| compound | space group | theory | cell volume [Å³] | number of atoms in the cell |
|---|---|---|---|---|
| Ca2GeO4 | Fddd | r2SCAN+D3(BJ) | 771.4 | 56 |